Na2UTiN4 (sodium uranium titanium nitride) (P2/m, No. 10) was studied in r2SCAN meta-GGA, where its distance to the next valence band equals 0.63 eV.

ordered Cd0.8Zn0.2Te (R3m, No. 160) was studied in r2SCAN+rVV10, where its distance to the next valence band equals 0.00 eV.